First-principles data

crystal & symmetry & theory & result \\
\hline
B1 Nb2 P1 & P6₃/mmc, #194 & DFT-r2SCAN & elastic stiffness constant C11 347 GPa; elastic stiffness constant C12 121 GPa; elastic stiffness constant C13 146 GPa; elastic stiffness constant C33 409 GPa; elastic stiffness constant C44 203 GPa \\
ZrTi2Ga4 & I4/mmm & DFT-r2SCAN & elastic stiffness constant C11 231 GPa; elastic stiffness constant C12 102 GPa; elastic stiffness constant C13 64.6 GPa; elastic stiffness constant C33 200 GPa; elastic stiffness constant C44 62.3 GPa; elastic stiffness constant C66 126 GPa \\